Computed values

Task: estimate the r2SCAN result for In4B2N4AsP [Cm].
Answer: average nearest-neighbor distance at the 3-coordinate In site 2.200 angstrom